Calculated properties

| Formula | Symmetry | Case | Functional | Result |
|---|---|---|---|---|
| CeFeRhSi$_2$ | I$\bar{4}$m2 | - | DFT (r2SCAN) | energy above hull 15 meV/atom; cohesive energy 5.49 eV/atom; states at Fermi level 0.67 per eV per atom; unenhanced Sommerfeld coefficient 7.85 mJ/(mol K²); density 7.19 g/cm³ |
| GaAl$_5$N$_6$ | P31m | - | DFT (r2SCAN) | lowest optical phonon at the zone centre (negative if imaginary) 212.8 cm⁻¹; mean linear thermal expansion coefficient at 300 K 3.043 10⁻⁶/K; mean Grüneisen parameter at 300 K 0.796; heat capacity at constant pressure at 300 K 184.0 J/(mol K); entropy at 298.15 K 126.6 J/(mol K) |
| MnPt$_3$ | Cmmm | - | DFT (r2SCAN) | energy above hull 59 meV/atom; cohesive energy 5.52 eV/atom; states at Fermi level 0.80 per eV per atom; unenhanced Sommerfeld coefficient 7.60 mJ/(mol K²); density 17.66 g/cm³; formation energy with spin-orbit coupling -0.433 eV/atom |
| Ba4PIBr2 | P2/m | - | r²SCAN+rVV10 | energy above hull 34 meV/atom; cohesive energy 3.90 eV/atom; states at Fermi level 0.41 per eV per atom; unenhanced Sommerfeld coefficient 7.68 mJ/(mol K²); density 4.83 g/cm³; formation energy with spin-orbit coupling -1.786 eV/atom |
| D019 MoCo3 | P63/mmc | - | DFT (r2SCAN) | isochoric heat capacity (50 K) 12.8 J/(mol K); isochoric heat capacity (100 K) 50.0 J/(mol K); isochoric heat capacity (200 K) 82.4 J/(mol K); isochoric heat capacity (298 K) 91.2 J/(mol K); isochoric heat capacity (600 K) 97.6 J/(mol K); isochoric heat capacity (1000 K) 98.8 J/(mol K) |
| RhZn2 | Fddd | - | DFT (r2SCAN) | energy above hull 53 meV/atom; cohesive energy 3.17 eV/atom; states at Fermi level 0.39 per eV per atom; unenhanced Sommerfeld coefficient 2.76 mJ/(mol K²); density 9.54 g/cm³ |
| elpasolite K$_2$NaCuF$_6$ | - | - | DFT (r2SCAN) | vibrational entropy (50 K) 28 J/(mol K); vibrational entropy (100 K) 91 J/(mol K); vibrational entropy (200 K) 202 J/(mol K); vibrational entropy (298 K) 284 J/(mol K); vibrational entropy (600 K) 446 J/(mol K); vibrational entropy (1000 K) 571 J/(mol K) |
| PdZr7O16 | P1 | - | a learned potential, harmonic, on a structure that the potential relaxed and DFT didn't | ratio of the lowest phonon gap's upper edge to its lower (1 if there is no gap) by a learned potential 1.01; zero-point energy by a learned potential 72.0 meV per atom; vibrational entropy at 298 K by a learned potential 403 J/(mol K) |
| Ca$_2$Au$_2$Sn$_3$ | C2/m | - | DFT (r2SCAN) | energy above hull 133 meV/atom; cohesive energy 3.53 eV/atom; states at Fermi level 0.47 per eV per atom; unenhanced Sommerfeld coefficient 7.70 mJ/(mol K²); density 7.93 g/cm³; formation energy with spin-orbit coupling -0.561 eV/atom |
| Sc$_4$AuIn$_3$ | P4/mmm | - | DFT (r2SCAN) | energy above hull 27 meV/atom; cohesive energy 3.95 eV/atom; states at Fermi level 0.65 per eV per atom; unenhanced Sommerfeld coefficient 12.32 mJ/(mol K²); density 6.91 g/cm³; formation energy with spin-orbit coupling -0.624 eV/atom |
| Zr$_3$Cu$_4$Al$_2$ | C2/m | - | DFT (r2SCAN) | energy above hull 79 meV/atom; cohesive energy 4.72 eV/atom; states at Fermi level 0.70 per eV per atom; unenhanced Sommerfeld coefficient 14.85 mJ/(mol K²); density 6.53 g/cm³ |
| SrTiPt$_2$Ga | I$\bar{4}$m2 | (001) plane strained biaxially by -1.5% | PBEsol+DMFT | electronic heat capacity coefficient γ 14.650 mJ/(mol K²) |
| B19 VPt | - | - | PBEsol+DMFT | electronic heat capacity coefficient γ 6.192 mJ/(mol K²) |
| Sc$_3$Se$_2$S$_2$ | C2/m | - | DFT (r2SCAN) | energy above hull 3 meV/atom; cohesive energy 5.39 eV/atom; states at Fermi level 0.29 per eV per atom; unenhanced Sommerfeld coefficient 4.76 mJ/(mol K²); density 3.98 g/cm³ |
| La$_2$PtAg | P4/mmm | - | DFT (r2SCAN) | energy above hull 79 meV/atom; cohesive energy 4.82 eV/atom; states at Fermi level 1.01 per eV per atom; unenhanced Sommerfeld coefficient 9.52 mJ/(mol K²); density 9.26 g/cm³; formation energy with spin-orbit coupling -0.697 eV/atom |
| Zn$_4$CoIr$_7$ | C2 | - | PBEsol+DMFT | electronic heat capacity coefficient γ 49.10 mJ/(mol K²) |